Q: What does r2SCAN+rVV10 give for CsTlTiCl6 (P312)?
A: The electron eff. mass (ab plane) is 20 mₑ and the electron effective mass along [001] is 18 mₑ.

Q: What does r2SCAN+rVV10 give for C5H12ClNO (P21/c)?
A: The electron effective mass me* along the b direction is 2.5 mₑ, the electron effective mass along a direction 4° from [10−1] is 2.6 mₑ and the electron effective mass along a direction 19° from [101] is 7.2 mₑ.

Task: estimate the r2SCAN+rVV10 result for Cs3SrSn2Br9 (P-3m1, No. 164).
Answer: electron eff. mass (ab plane) 0.43 mₑ and electron effective mass along [001] 0.62 mₑ

Task: estimate the r2SCAN+rVV10 result for CsPuCl4 (P21/c).
Answer: electron effective mass along [001] 5.2 mₑ and electron effective mass me* along the b direction 7.6 mₑ

Q: What does r2SCAN+rVV10 give for Rb3NdTb2Se6 (C2/m, No. 12)?
A: The electron effective mass me* along the b direction is 0.46 mₑ, the effective electron mass in the a direction is 0.47 mₑ and the effective electron mass along c* is 0.70 mₑ.

Task: estimate the r²SCAN result for KOH (P2_1/c, No. 14).
Answer: effective mass of electrons normal to the (100) plane 0.47 mₑ, electron effective mass along [001] 0.47 mₑ and electron effective mass me* along the b direction 0.47 mₑ

Task: estimate the r2SCAN+U result for AgBiNiF6 (P-31c, No. 163).
Answer: electron eff. mass (ab plane) 1.6 mₑ and electron effective mass along [001] 1.7 mₑ

Task: estimate the r²SCAN result for La2AlP3 (C2/c, No. 15).
Answer: electron effective mass me* along the b direction 0.61 mₑ, electron effective mass along a direction 13° from [101] 1.2 mₑ and electron effective mass along a direction 28° from [10−1] 1.5 mₑ

Q: What does r2SCAN+rVV10 give for KLi2NbSe4 (I-42m)?
A: The electron eff. mass (ab plane) is 2.3 mₑ and the electron effective mass along [001] is 0.87 mₑ.

Q: What does r2SCAN+rVV10 give for C7H6N2O8 (C2, No. 5)?
A: The electron effective mass me* along the b direction is 4.1 mₑ, the me* (10° from [001]) is 6.7 mₑ and the effective mass of electrons at an angle of 10° to the normal of the (100) plane is 14 mₑ.

Q: What does r2SCAN+rVV10 give for Rb2TlNbS4 (I-4, No. 82)?
A: The electron eff. mass (ab plane) is 0.96 mₑ and the electron effective mass along [001] is 7.7 mₑ.

Q: What does r²SCAN give for Li3Sc3ZrS8 (R-3m)?
A: The electron eff. mass (ab plane) is 0.66 mₑ and the electron effective mass along [001] is 1.1 mₑ.

Q: What does r2SCAN+rVV10 give for CsLaMnS3 (Cmcm, No. 63)?
A: The electron effective mass along [001] is 1.1 mₑ, the effective electron mass in the a direction is 3.5 mₑ and the electron effective mass me* along the b direction is 16 mₑ.

Q: What does r2SCAN+rVV10 give for C22H30N12O8Zn (P-1, No. 2)?
A: The effective mass of electrons at an angle of 24° to the normal of the (100) plane is 5.7 mₑ, the electron effective mass along a direction 6° from [011] is 12 mₑ and the electron effective mass along a direction 11° from [11−1] is 48 mₑ.

Q: What does r2SCAN+U give for Sr3MnTa2O9 (P-3m1, No. 164)?
A: The electron eff. mass (ab plane) is 0.83 mₑ and the electron effective mass along [001] is 1.5 mₑ.

Task: estimate the r²SCAN result for La6ZnGe2S14 (P3).
Answer: electron eff. mass (ab plane) 1.4 mₑ and electron effective mass along [001] 0.72 mₑ

Q: What does r2SCAN+rVV10 give for Cs2RbH3 (P-3m1, No. 164)?
A: The electron eff. mass (ab plane) is 0.46 mₑ and the electron effective mass along [001] is 0.57 mₑ.

Task: estimate the r²SCAN result for K2Dy(CO3)(PO4) (P2_1/m, No. 11).
Answer: effective mass of electrons at an angle of 5° to the normal of the (100) plane 0.56 mₑ, electron effective mass me* along the b direction 0.62 mₑ and me* (5° from [001]) 0.63 mₑ

Q: What does r2SCAN+rVV10 give for IrTe8I5 (P-1, No. 2)?
A: The conduction-band effective mass at 23° from the a axis is 0.19 mₑ, the electron effective mass along a direction 6° from [1−11] is 1.0 mₑ and the electron effective mass along a direction 17° from [011] is 3.0 mₑ.

Q: What does r²SCAN give for Ac2AuP2O (C2/m, No. 12)?
A: The effective electron mass in the a direction is 0.12 mₑ, the electron effective mass me* along the b direction is 0.62 mₑ and the effective electron mass along c* is 1.1 mₑ.

Q: What does r2SCAN+rVV10 give for CsLaCdTe3 (Cmcm, No. 63)?
A: The effective electron mass in the a direction is 0.36 mₑ, the electron effective mass along [001] is 1.1 mₑ and the electron effective mass me* along the b direction is 1.8 mₑ.

Task: estimate the r²SCAN result for ordered Rb0.5K0.5O2 (C2/m, No. 12).
Answer: electron effective mass along [10−1] 0.95 mₑ, electron effective mass along [101] 2.3 mₑ and electron effective mass me* along the b direction 4.3 mₑ

Q: What does r²SCAN give for FeGeOSe (Pca21)?
A: The electron effective mass me* along the b direction is 2.1 mₑ, the effective electron mass in the a direction is 2.3 mₑ and the electron effective mass along [001] is 2.9 mₑ.

Task: estimate the r²SCAN result for Na2GaF5 (Cmcm, No. 63).
Answer: effective electron mass in the a direction 0.58 mₑ, electron effective mass along [001] 0.60 mₑ and electron effective mass me* along the b direction 0.63 mₑ

Task: estimate the r²SCAN result for Y3AlO6 (R-3, No. 148).
Answer: electron eff. mass (ab plane) 1.7 mₑ and electron effective mass along [001] 1.6 mₑ

Q: What does r²SCAN give for Cs3SnF7 (P4/mbm)?
A: The electron eff. mass (ab plane) is 0.68 mₑ and the electron effective mass along [001] is 0.69 mₑ.

Task: estimate the r2SCAN+U result for ZnMoF6 (C2/m, No. 12).
Answer: electron effective mass me* along the b direction 4.9 mₑ

Task: estimate the r2SCAN+rVV10 result for CaLaCuSe3 (Pnma).
Answer: electron effective mass me* along the b direction 0.56 mₑ, effective electron mass in the a direction 1.5 mₑ and electron effective mass along [001] 2.2 mₑ

Q: What does r2SCAN+rVV10 give for C6H6N4S2 (P2_1/c, No. 14)?
A: The me* (2° from [001]) is 1.9 mₑ, the effective mass of electrons at an angle of 2° to the normal of the (100) plane is 9.0 mₑ and the electron effective mass me* along the b direction is 10 mₑ.

Q: What does r2SCAN+rVV10 give for Hg5Re2O10 (P2_1/c, No. 14)?
A: The electron effective mass me* along the b direction is 0.25 mₑ, the effective mass of electrons at an angle of 20° to the normal of the (100) plane is 0.39 mₑ and the me* (20° from [001]) is 1.0 mₑ.

Q: What does r²SCAN give for SrV2O6 (C222, No. 21)?
A: The electron effective mass me* along the b direction is 2.4 mₑ, the effective electron mass in the a direction is 4.9 mₑ and the electron effective mass along [001] is 10 mₑ.

Q: What does r2SCAN+rVV10 give for Tl3BiCl6 (P42/m)?
A: The electron eff. mass (ab plane) is 0.75 mₑ and the electron effective mass along [001] is 0.35 mₑ.